Computed values

Task: estimate the DFT-PBEsol result for TiNi2Pb in Fm-3m.
Answer: softest optical mode frequency at q = 0 (negative if unstable) 111.4 cm⁻¹

Q: What does DFT (r2SCAN) give for Ca2TiIr4Ge3 in P-4m2?
A: The maximum ρλ over the transport axes is 69.4 ×10⁻¹⁶ Ω m².